First-principles data

Formula  Symmetry  Method  Remark  Result
C30H32N2O2  #2  HSE06+D3(BJ)  doubtful: the cell isn't fully relaxed  conventional cell volume (66 atoms) 569.2 Å³; volume per atom 8.624 Å³
CePdBi  F-43m  GGA-PBE  -  conventional cell volume 324.2 Å³; number of formula units Z 4; volume per atom 27.02 Å³
Si2 Ti2 V1  #127  GGA-PBEsol  -  conventional cell volume 141.7 Å³; number of formula units Z 2
InAl3O6  Cm  r²SCAN  -  conventional cell volume 210.8 Å³; number of formula units Z 2; volume per atom 10.54 Å³
Be1 C1 Ge1 Te1  #24  r²SCAN  -  conventional cell volume 269.7 Å³; number of atoms in the cell 16; volume per atom 16.86 Å³
Cu2 Mn1 Sn1 Te4  #121  r²SCAN  -  conventional cell volume (Z = 2) 470.1 Å³; volume per atom 29.38 Å³
Mg1 O2 Zn1  #166  PET-MAD-S 1.6 (machine-learned potential)  -  conventional cell volume (hexagonal axes) 114.4 Å³; number of formula units Z 3
CsSbSe2  P21/c  GGA-PBEsol  -  conventional cell volume 554.2 Å³; number of formula units Z 4